Calculated properties

| crystal | space group | functional | result |
|---|---|---|---|
| triclinic Mn2CoNiTe4 | P1, #1 | DFT (r2SCAN) | unit cell volume 225.8 Å³; number of formula units Z 1; volume per atom 28.23 Å³ |
| InAlPBi | P2221 | DFT (PBEsol) | unit cell volume (8 atoms) 225.4 Å³; volume per atom 28.17 Å³ |